Calculated properties

Crystal & Space group & System & Theory & E(ε) − E(0) [meV/atom] & Tension-positive uniaxial stress [GPa] \\
\hline
NaCl3 & R-3m & +0.5% uniaxial strain along [1-100] & vdW-DF-cx & 0.027 & 0.054 \\